Simulation summary

formula, space group, theory, result
Mn2Hf2N, "Cmmm, no. 65", DFT-r2SCAN, unit cell volume (10 atoms) 148.2 Å³
Cs3Li2In3Br12, P-4m2, DFT-r2SCAN, unit cell volume (20 atoms) 642.8 Å³
CdGeO3 ilmenite, -, DFT-PBEsol, "unit cell volume (hexagonal axes, Z = 6) 342.3 Å³"
Sn2Sb4S3Te5, "Pm, no. 6", DFT (LDA), unit cell volume 395.8 Å³; number of formula units Z 1; volume per atom 28.27 Å³